Crystal  Space group  Theory  Remark  Result
LiTaN2  I-42d  r2SCAN  -  unit cell volume 210.0 Å³; number of atoms in the cell 16; volume per atom 13.12 Å³
GaYSb2  No. 156  LDA  -  unit cell volume (Z = 1) 132.9 Å³
HfTiV2O8  No. 3  PBE  -  volume of the conventional unit cell 143.8 Å³; number of formula units Z 1
Sc2PbSnO6  R-3  PBEsol  -  cell volume V (hexagonal axes, 30 atoms) 421.3 Å³
MgRhCuGa  No. 47  MACE-MPA-0 (machine-learned potential)  -  unit cell volume (Z = 1) 57.30 Å³
ordered Zn0.75Hg0.25Se  No. 215  PBEsol  -  volume of the conventional unit cell 191.3 Å³; number of atoms in the cell 8
AgCu3Al2  No. 65  r2SCAN  -  cell volume V 161.0 Å³; number of formula units Z 2
LaCmCl6  No. 174  MS0  -  volume of the conventional unit cell (8 atoms) 208.6 Å³
Mn3FeAu8Zn4  Pm-3m  PBEsol  -  unit cell volume 244.2 Å³; number of formula units Z 1; volume per atom 15.26 Å³
Cs2BeGeO4  No. 70  r2SCAN  -  volume of the conventional unit cell 1234 Å³; number of atoms in the cell 64
HgSnBi2  No. 123  PET-OMat-S (machine-learned potential)  -  volume of the conventional unit cell (Z = 1) 121.5 Å³; volume per atom 30.38 Å³
calcium metavanadate (CaV2O6)  No. 12  MACE-MPA-0 (machine-learned potential)  doubtful: it relaxed to a cell whose proportions differ from the given one's by over 8%  volume of the unit cell (Z = 2) 291.6 Å³